DFT results

| Formula | Space group | Case | Functional | Remark | Result |
|---|---|---|---|---|---|
| Ta3Se4 | P63/m | - | r2SCAN meta-GGA | metallic, and in good metals electrons carry most of the heat | B/G ratio 1.66; longitudinal sound velocity 4.01 km/s; vt 2.32 km/s; average sound velocity 2.57 km/s; characteristic Debye temperature Θ 274 K; minimum phonon thermal conductivity 0.62 W/mK |
| (C4H4N2)(C2I2F4) | P-1 | - | r²SCAN+rVV10 | - | theoretical lowest direct bandgap 3.46 eV; theoretical Eg^SOC 3.32 eV |
| Cr2P | P-62m | - | r2SCAN meta-GGA | - | free-carrier plasma frequency 3.01 eV; vF,rms 2.83 ×10⁵ m/s; λ × ρ0 18.2 ×10⁻¹⁶ Ω m²; minimum unscreened plasma frequency 1.73 eV; maximum plasma energy ħω_p 4.61 eV; best-axis ρλ 8.97 ×10⁻¹⁶ Ω m² |
| ordered Zn0.25Hg0.75Te | P-43m | - | r2SCAN meta-GGA | - | E_f -0.28 eV atom⁻¹ |
| Ca3LaGa4 | P4/mmm | - | r2SCAN meta-GGA | - | bulk resistivity times mean free path along the axis where the product is largest 15.0 ×10⁻¹⁶ Ω m² |
| NaAlGe2Se2 | R3m | - | r²SCAN+rVV10 | - | theoretical bandgap energy 0.00 eV |
| AgAl3 | Pmmn | - | r2SCAN meta-GGA | - | Ag 4d projected DOS at the Fermi level (states/eV per Ag atom) 0.043; Al 3p projected DOS at the Fermi level (states/eV per Al atom) 0.23 |
| Mo3S3Se2Te | P3m1 | As replacing Te, site fraction 1/4 | r²SCAN+D3(BJ)-ATM | - | theoretical energy separation between the highest filled and lowest empty states 0.000 eV |
| ordered GaAs0.25P0.75 | P-43m | P vacancy | r²SCAN with HSE06 band edges | - | E_ZPL (electron capture, initial charge +1) 1.00 eV; relaxation energy E_rel (electron capture, initial charge +1) 0.40 eV; mean phonon energy ħω for electron capture at q = +1 15 meV; HR factor S, lower limit (e⁻ capture, charge state +1) 26.8; classical electron capture barrier ΔEb (initial charge +1) 0.22 eV; emission peak energy for radiative electron capture in charge state +1 0.60 eV |
| La2Pd4InAs3 | P-4m2 | - | r2SCAN meta-GGA | - | average La Bader charge 1.62 e; average Pd Bader charge -0.54 e; average In Bader charge 0.45 e; average As Bader charge -0.52 e |
| ZnMnF4 | P21/c | 300 K | r²SCAN+U | - | wavenumber below which modes carry 50% of the heat in a polycrystal with 100 nm grains 87 1/cm; wavenumber below which modes carry 90% of the heat in a polycrystal with 100 nm grains 217 1/cm |
| BaFeSeO6 | C2 | spins up-down-up-down | HSE06 hybrid DFT | - | maximum spin magnetic moment on a single atom 1.897 Bohr magnetons; total energy with respect to the ferromagnetically initialised state 5.068 meV per Fe atom |
| BaGdAgTe3 | Cmcm | - | r2SCAN meta-GGA | - | bulk modulus 37 GPa |
| Ca5LaIn6 | Cmmm | - | r2SCAN meta-GGA | - | Re εr at 633 nm wavelength -7.4; imaginary part of the dielectric function at 633 nm 16 |
| Ca2B6O11 | P21/c | O vacancy, Wyckoff 4e, x = 0.07, y = 0.2, z = 0.15 | HSE06 hybrid DFT | - | (2+/0) CTL above the VBM 3.84 eV; (2+/0) CTL below the CBM 3.68 eV |
| HfP2S6 | Fdd2 | holes | HSE06+SOC | - | thermoelectric power (TEP) at 900 K with doping of 1e+18 per cubic centimetre 756 μV/K; thermoelectric power (TEP) at 900 K with doping of 1e+19 per cubic centimetre 558 μV/K; thermoelectric power (TEP) at 900 K with doping of 1e+20 per cubic centimetre 359 μV/K; thermoelectric power (TEP) at 900 K with doping of 1e+21 per cubic centimetre 159 μV/K |